We ran AFQMC on the volume (with the RPA's size correction) on cubic silver hexafluoroarsenate (space group Fm-3m, cubic) and found that its AFQMC atomic volume is 18.31 A^3/atom and its ΔV/V (AFQMC − DFT) is 1.0 %.